With r²SCAN+U, we obtain for NaLaFeO4 [I4mm, #107] an E_f of -2.4 eV per atom.
Calculations on Rb5TaTl2As4 [Pnma, #62] with r²SCAN+rVV10 yield an E_f of -0.6 eV per atom.
With r2SCAN, we obtain for TlPu3F10 [C2/m, #12] an E_f of -3.8 eV per atom.
With r²SCAN+U, we obtain for Rb2NpO2F4 [C2/m] an E_f of -3.2 eV per atom.
With rev-vdW-DF2, we obtain for ZrAgGa2 [P4/mmm, #123] an E_f of -0.4 eV per atom.
With r2SCAN, we obtain for Sr2LuBiO6 [C2/m, #12] an E_f of -2.7 eV per atom.
With HSE06, we obtain for TiHfCAs [P-6m2] an E_f of -1.0 eV per atom.
Calculations on La3Fe2Sn4 [C2/m, #12] with r2SCAN yield an E_f of -0.5 eV per atom.